| compound | space group | method | result |
|---|---|---|---|
| Ta4VMo | I4/mmm | MACE-MPA-0 (machine-learned potential) | cell volume V 409.9 Å³; number of atoms in the cell 24 |
| CuSrH3 | Pm-3m | DFT (PBE) | cell volume 53.61 Å³; number of atoms in the cell 5 |
| D022 VNi3 | - | DFT (PBEsol) | cell volume V 86.11 Å³; number of formula units Z 2; volume per atom 10.76 Å³ |
| silver thiogallate | P-4m2 | TPSS | unit cell volume (4 atoms) 87.56 Å³; volume per atom 21.89 Å³ |
| Sn3S2I2 | C2/m | optB88-vdW | unit cell volume (Z = 2) 487.6 Å³ |
| La2Pd6In | P-3m1 | SOGGA | volume of the unit cell 173.0 Å³; number of formula units Z 1 |
| KLi2PO3S | Cm | DFT (r2SCAN) | volume of the unit cell (Z = 2) 227.1 Å³ |
| MnV2O4 | Fd-3m | vdW-DF2 | cell volume 644.0 Å³; number of atoms in the cell 56 |
| Ba4BiCl5 | Immm | DFT (PBEsol) | cell volume V (Z = 2) 738.5 Å³ |
| Mg5Zn24 | I-43m | DFT (r2SCAN) | volume of the conventional unit cell 882.2 Å³; number of atoms in the cell 58; volume per atom 15.21 Å³ |
| HgSnS | P3m1 | MS0 | unit cell volume (Z = 1) 80.95 Å³ |
| NaAlTe2 | Pna21 | hybrid DFT (HSE06) | unit cell volume (16 atoms) 554.2 Å³ |
| Sr2GaAl | P63/mmc | r²SCAN+rVV10 | unit-cell volume 280.1 Å³; number of formula units Z 2 |
| PdAl2 | I4/mmm | optPBE-vdW | unit cell volume (Z = 2) 92.73 Å³; volume per atom 15.46 Å³ |
| cubic diamond (carbon) | - | DFT (PBEsol) | unit cell volume 44.90 Å³; number of atoms in the cell 8 |
| ordered SnS0.5Se0.25Te0.25 | Pm | rev-vdW-DF2 | unit cell volume (8 atoms) 220.9 Å³ |
| ScBN2 | C2/m | PET-OMat-S (machine-learned potential) | volume of the conventional unit cell 149.9 Å³; number of atoms in the cell 16 |
| BaAg2SiSe2Te2 | Fmm2 | hybrid DFT (HSE06) | cell volume V (Z = 4) 940.8 Å³ |
| RuCoNi2 | Cc | SevenNet-l3i5 (machine-learned potential) | unit cell volume (16 atoms) 184.8 Å³; volume per atom 11.55 Å³ |
| MgCdCuZn3O6 | P3 | SevenNet-0 (machine-learned potential) | unit cell volume (Z = 1) 155.9 Å³ |
| Nb4NiSi | I422 | DFT (r2SCAN) | conventional cell volume (Z = 2) 191.5 Å³; volume per atom 15.96 Å³ |
| Cs3CuWS5 | P21/m | r²SCAN+rVV10 | conventional cell volume (Z = 2) 680.6 Å³ |
| Si5C3 | P-43m | DFT (PBE) | unit cell volume 102.2 Å³; number of atoms in the cell 8; volume per atom 12.77 Å³ |
| pyrochlore Ca2Ir2O7 | - | r²SCAN+rVV10 | unit cell volume (88 atoms) 1049 Å³ |